crystal  symmetry  system  method  remark  CBM effective mass [m₀]
brannerite-type ZnV2O6  C2/m  -2% uniaxial strain along [001]  DFT (PBEsol)  doubtful  1.57